DFT results

BiCu3Se4 (I-42m)
functional: a search for surface states (r²SCAN, from the crystal's gap and with no slab)
remark: with no slab calculated
surface band gap (semilocal DFT): 0.00 eV

N$_2$PbSc$_3$ (P6$_3$/mmc)
functional: a search for surface states (r²SCAN, from the crystal's gap and with no slab)
remark: with no slab calculated
surface band gap (semilocal DFT): 0.00 eV